First-principles data

SrRuO4F in C2/m; r²SCAN; unit cell volume (Z = 4): 530.6 Å³
NaCa₂PrF₈ in I4/mmm, no. 139; r²SCAN+rVV10; unit cell volume: 329.8 Å³; number of formula units Z: 2
Ga2InBN4 in Pm; PET-OMAD-S (machine-learned potential); cell volume: 86.77 Å³; number of atoms in the cell: 8
(NH4)8Si(TeBr6)3Br6 in Pm-3m; HSE06+D3; cell volume V (Z = 1): 1149 Å³; volume per atom: 16.89 Å³
La₂NiIr₄Ge₃ in P4̄m2, no. 115; r²SCAN; unit cell volume (Z = 1): 183.0 Å³
C₄N₄S in P1̄, no. 2; r²SCAN+D4; unit cell volume (Z = 2): 275.9 Å³; volume per atom: 15.33 Å³
Ca₂AuSb in Fm3̄m, no. 225; MS0; unit cell volume (16 atoms): 422.0 Å³; volume per atom: 26.37 Å³
KH₄ClF₄ in I4̄2m, no. 121; r²SCAN+rVV10; conventional cell volume (Z = 2): 324.8 Å³; volume per atom: 16.24 Å³
AlAs in P42/mnm; PBEsol; unit cell volume: 191.7 Å³; number of formula units Z: 4
Hf2SiO6 in P-1; r²SCAN; cell volume (Z = 2): 190.6 Å³
FeAlGe2 in P4/nmm; r²SCAN; unit cell volume: 129.5 Å³; number of formula units Z: 2
Mn2GaSi in P4/mmm; r²SCAN (remark: doubtful); unit cell volume: 49.93 Å³; number of formula units Z: 1
HfPt₁₂Pb₃ in P4/mmm, no. 123; r²SCAN; unit cell volume: 270.4 Å³; number of atoms in the cell: 16
Y₃HfN₄ in Cmmm, no. 65; MS-PBEl; volume of the conventional unit cell (Z = 2): 220.0 Å³; volume per atom: 13.75 Å³
LaCuS₂ in P2₁/c, no. 14; r²SCAN; unit cell volume: 331.0 Å³; number of atoms in the cell: 16
orthorhombic CdP₂; HSEsol; cell volume (12 atoms): 272.9 Å³
TiNbO₄ in I4̄m2, no. 119; MACE-MPA-0 (machine-learned potential); unit cell volume: 150.1 Å³; number of atoms in the cell: 12
Ti₂Co₂Au₂Al in I4/mmm, no. 139; r²SCAN; unit cell volume: 203.0 Å³; number of atoms in the cell: 14
NaZr₂CS₂ in P3̄m1, no. 164; r²SCAN; conventional cell volume (Z = 1): 102.7 Å³; volume per atom: 17.12 Å³
CaB4 in Pnma; r²SCAN; conventional cell volume: 196.6 Å³; number of formula units Z: 4
InBr₃ in C2/m, no. 12; HSE06; unit cell volume: 586.6 Å³; number of formula units Z: 4
rhombohedral BiAlO₃; PET-MAD-S 1.6 (machine-learned potential); conventional cell volume (hexagonal axes, Z = 6): 332.3 Å³
CuIn2Se3I in Cm; r²SCAN; unit cell volume (Z = 2): 406.1 Å³
Hg₄SeTe₃ in P3m1, no. 156; revPBE0; cell volume V: 276.8 Å³; number of formula units Z: 1; volume per atom: 34.60 Å³
SbB₂P₃ in Cmcm, no. 63; rev-vdW-DF2; unit cell volume (Z = 4): 435.7 Å³
AuGaTe2 in Ibam; r²SCAN; conventional cell volume: 488.3 Å³; number of atoms in the cell: 16
Mo₂Al₃ in I4/mmm, no. 139; PBEsol; volume of the unit cell (Z = 2): 151.2 Å³; volume per atom: 15.12 Å³
CdY2O4 in Cmcm; r²SCAN+D3(BJ); unit-cell volume (28 atoms): 385.9 Å³
Pb2Th5O12 in C2/m; r²SCAN; volume of the unit cell: 1243 Å³; number of atoms in the cell: 76; volume per atom: 16.36 Å³
Sr₃LaScN₄ in P4mm, no. 99; r²SCAN; conventional cell volume: 175.6 Å³; number of atoms in the cell: 9; volume per atom: 19.51 Å³
elpasolite Rb2KGaF6 in Fm-3m; r²SCAN+rVV10; unit-cell volume: 664.8 Å³; number of formula units Z: 4
Cs₂AlH₃ in P6₃mc, no. 186; HSEsol; cell volume: 311.5 Å³; number of formula units Z: 2